Simulation summary

Formula & Symmetry & Method & Result \\
\hline
O5 P1 Pa1 & C2/c, no. 15 & r2SCAN shifted to the HSE06 gap & refractive index at 589 nm (along b) 1.73; refractive index at 589 nm (perpendicular to the bc plane) 1.74; refractive index at 589 nm (along c) 1.86 \\
B2 Pb1 S4 & Cccm, no. 66 & r2SCAN shifted to the HSE06 gap+SOC & refractive index at 589 nm (along a) 2.78; refractive index at 589 nm (along b) 2.96; refractive index at 589 nm (along c) 2.95 \\